Computed values

We ran r²SCAN on Ba2Au4ZnGe3 (space group P-4m2) and found that its average DOS within approximately ±0.4 eV of the Fermi level is 0.410 states/eV per atom.
We ran rigid-ion Morse (force field) on BaNiO2 (space group P3121) and found that its C44 is 33.88 GPa, its Poisson's ratio ν_H in the Hill approximation is 0.335, its polycrystalline longitudinal sound velocity is 4.500 km/s, its transverse elastic wave velocity in the polycrystal is 2.244 km/s and its Debye temperature from elastic constants is 290.0 K.
When TbCrO4 (space group I41/a) is calculated with r2SCAN+U (remark: 4f levels left out), the energy above the convex hull is 10 meV per atom, the density ρ is 6.43 g/cm^3 and the total mag. moment w/o 4f contribution is 0.00 μB per formula unit.
We ran r2SCAN+rVV10 on C8H18Cl2Cu2S2 (space group P21/c) and found that its bulk modulus divided by modulus of rigidity is 2.51, its longitudinal elastic wave velocity (v_l) is 4.53 km/s, its transverse elastic wave velocity v_t is 2.31 km/s, its Debye sound velocity v_D is 2.59 km/s, its Debye characteristic temperature is 366 K and its minimal lattice thermal conductivity (k_min) is 1.1 W/(m·K).
When Ca8PdAu5 (space group I-4) is calculated with r²SCAN, the elastic stiffness constant C11 is 80.4 GPa, the elastic stiffness constant C12 is 26.9 GPa, the elastic stiffness constant C13 is 25.8 GPa, the elastic stiffness constant C33 is 79.2 GPa, the elastic stiffness constant C44 is 8.8 GPa and the elastic stiffness constant C66 is 9.2 GPa.
When Sr2Co(SeO3)3 (space group P-1) is calculated with r2SCAN+U and HSE06, the highest infrared-active longitudinal optical mode frequency is 849 cm-1.
When Nb6TaAl (space group Cmmm) is calculated with GGA-PBEsol, the volume per atom is 17.3 Å3/atom.
When Zr2InSb2 (space group P4/mbm) is calculated with r²SCAN, the CIELAB lightness L* is 74, the CIELAB a* is 4, the color parameter b* is -1 and the C*_ab is 4.
We ran r2SCAN+U on SrLaFeTiO6 (space group F-43m) (remark: has imaginary modes) and found that its maximum imaginary frequency in the phonon spectrum (given as negative) is -185 cm-1 and its highest lattice vibrational frequency is 820 cm-1.
We ran r²SCAN on Co2Rh3 (space group C2/m) and found that its incompressibility is 220 GPa.
When K3SmTb2O6 (space group C2/m) is calculated with r²SCAN, the electron effective mass is 0.69 mₑ.
We ran r²SCAN on Ta3CoAl2N (space group Fd-3m) and found that its ΔH_f is -0.74 eV atom⁻¹.